Formula; Symmetry; Case; Theory; Isotopically pure lattice thermal conductivity [W/(m K)]; Isochoric heat capacity [MJ/(m³ K)]; Heat capacity weighted anharmonic linewidth percent of frequency; Cubic forces at classical thermal displacements percent of harmonic
Ag₃Ge₅P₆; I4̄3m; at 300 K; r2SCAN meta-GGA; 0.80; 1.88; 5.5; 17